SevenNet-0 (machine-learned potential) gives Cu$_{2}$MoTi (P4mm) (remark: doubtful: it relaxed to a cell whose proportions differ from the given one's by over 8%) a unit cell volume (4 atoms) of 55.62 Å³.
DFT-PBEsol predicts that LaYO3 (C2/m) has a unit cell volume of 294.0 Å³ and a number of formula units Z of 4.
DFT-r2SCAN gives Tl (Im-3m) a unit cell volume (2 atoms) of 59.44 Å³.
SCAN gives D023 Al$_{3}$Hf a unit cell volume (16 atoms) of 266.9 Å³.
DFT (LDA) gives Rb2MgHgF6 (Fm-3m) a unit cell volume (40 atoms) of 593.3 Å³ and a volume per atom of 14.83 Å³.
BLYP predicts that NaO$_{4}$V$_{2}$ (C2/c) has a unit cell volume (28 atoms) of 346.6 Å³ and a volume per atom of 12.38 Å³.
r²SCAN+rVV10 predicts that B$_{2}$BaC$_{2}$ (I4/mcm) has a unit cell volume of 263.8 Å³, a number of atoms in the cell of 20 and a volume per atom of 13.19 Å³.
DFT-r2SCAN gives In5PAs2Sb2 (I-4m2) a unit cell volume of 609.8 Å³ and a number of atoms in the cell of 20.
rev-vdW-DF2 gives spinel CdCr2Se4 (Fd-3m) a unit cell volume of 1256 Å³, a number of atoms in the cell of 56 and a volume per atom of 22.42 Å³.
BEEF-vdW predicts that Bi2O2Se (I4/mmm) has a unit cell volume (Z = 2) of 195.3 Å³ and a volume per atom of 19.53 Å³.
DFT-r2SCAN gives K$_{5}$Mo$_{2}$O$_{8}$(OH)·H$_{2}$O (P2$_{1}$/m) a unit cell volume (40 atoms) of 693.6 Å³ and a volume per atom of 17.34 Å³.
DFT-r2SCAN predicts that F$_{6}$KLuTl$_{2}$ (I4/m) has a unit cell volume of 379.6 Å³, a number of formula units Z of 2 and a volume per atom of 18.98 Å³.